DFT-r2SCAN run on Cu₂Sn₂PBi₃ (C2) finished: unit-cell volume (16 atoms) = 460.9 Å³
DFT-r2SCAN run on Zr2NbCN2 (P-3m1) finished: unit cell volume = 71.40 Å³, number of formula units Z = 1
r²SCAN+rVV10 run on RbInI₃ (P1̄) finished: cell volume V (10 atoms) = 457.0 Å³
BLYP run on L21 Ni₂TiGa finished: unit cell volume (Z = 4) = 213.6 Å³, volume per atom = 13.35 Å³